crystal & space group & theory & remark & piezoelectric strain coefficient (d11) [pC/N] & piezoelectric strain coefficient (d12) [pC/N] & piezoelectric strain coefficient (d13) [pC/N] & piezoelectric strain coefficient (d15) [pC/N] & piezoelectric strain coefficient (d24) [pC/N] & piezoelectric strain coefficient (d26) [pC/N] \\
\hline
MgBeS2 & Cm, no. 8 & DFT-r2SCAN & signs depend on the cell's orientation & 2.7 & 0.3 & -2.4 & 0.5 & -7.5 & 2.9 \\